| crystal | symmetry | case | theory | remark | result |
|---|---|---|---|---|---|
| MgCo2O4 | Fd-3m | - | r2SCAN+U | - | electron Fröhlich parameter α<sub>e</sub> 1.00; stabilisation energy of the electron polaron 81 meV; effective mass of the electron polaron 1.3 m_e; Frohlich coupling strength for holes 2.58; mean longitudinal optical phonon energy 79 meV |
| Pd2NiGe4 | R-3m | - | HSE06 | - | frequency of the lowest Γ-point optical mode (negative values denote imaginary frequencies) 53.33 cm-1 |
| CaNbO3 | R3c | (11-20) surface, 11.1 Å film | MACE-MPA-0 (machine-learned potential) | - | γ<sub>surf</sub> 1.0 J/m2 |
| Sc2Al | P63/mmc | - | r2SCAN | - | magnetization M 0.3 μB per atom |
| rhombohedral InSe<sub>5</sub>Zn<sub>4</sub> | #160 | - | r2SCAN+rVV10 | - | d ln μ/d ln V of the magnetic moment μ 0.10; bulk modulus −V(∂P/∂V) 57.9 GPa |
| cubic HfOY<sub>3</sub> | #221 | - | PBEsol | - | heat of formation -1.1 eV/atom |
| Sc6In2O | Fm-3m | (110) surface, ending in half a plane of Sc over Sc2In2O | r2SCAN | - | γ<sub>surf</sub> 1.3 J/m2 |
| La4Cu6MnS10 | P-1 | - | r2SCAN+D3 | D3 may have made this false | heat of formation -1.4 eV/atom |